First-principles data

r²SCAN+rVV10 gives LiTi₃S₆ (space group P3̄m1, trigonal) a Li RMS displacement per axis at 298 K of 0.136 angstrom, a Ti RMS displacement per axis at 298 K of 0.099 angstrom and a S RMS displacement per axis at 298 K of 0.086 angstrom. DFT-r2SCAN gives Li₁₄P₂O₃N₆ (space group P3̄, trigonal) a Li RMS displacement per axis at 298 K of 0.100 angstrom, a P RMS displacement per axis at 298 K of 0.058 angstrom, an O RMS displacement per axis at 298 K of 0.076 angstrom and a N RMS displacement per axis at 298 K of 0.071 angstrom. DFT-r2SCAN predicts that Sr₂YZrO₆ (space group P2₁/c, monoclinic) has a Sr RMS displacement per axis at 298 K of 0.097 angstrom, an Y RMS displacement per axis at 298 K of 0.076 angstrom, a Zr RMS displacement per axis at 298 K of 0.086 angstrom and an O RMS displacement per axis at 298 K of 0.108 angstrom.